First-principles data

Within HSEsol, SnV₃O₈ [Immm] (remark: doubtful: the cell and its end members may not have kept one structure) is found to have a formation energy referenced to the P42/mnm phases of SnO₂ and VO₂ of -15.28 meV per atom.